Calculated properties

Ba2 Co1 Ga1 in R3m, no. 160
functional: DFT (LDA)
volume of the conventional unit cell (hexagonal axes, 12 atoms): 380.4 Å³

Bi1 O6 Sb1 Ti1 in P312, no. 149
functional: r2SCAN+rVV10
volume of the conventional unit cell (9 atoms): 116.5 Å³

rock-salt ScN in Fm-3m
functional: r2SCAN+rVV10
volume of the conventional unit cell: 91.10 Å³
number of atoms in the cell: 8
volume per atom: 11.39 Å³

BaCa4Bi2O2 in Pmm2
functional: SevenNet-0+D3(BJ) (machine-learned potential)
volume of the conventional unit cell: 235.5 Å³
number of atoms in the cell: 9

CdSiO3 in C2/m
functional: MACE-MPA-0+D3(BJ) (machine-learned potential)
volume of the conventional unit cell (Z = 4): 241.2 Å³

C14 Laves phase ScTc$_2$
functional: DFT-r2SCAN
volume of the conventional unit cell: 201.2 Å³
number of atoms in the cell: 12

Ca3 O1 Si1 in Pnma, no. 62
functional: DFT-r2SCAN
volume of the conventional unit cell (20 atoms): 418.0 Å³

triclinic copper(II) tungstate
functional: DFT-HSE06
remark: not the ground state
volume of the conventional unit cell (Z = 2): 136.7 Å³
volume per atom: 11.40 Å³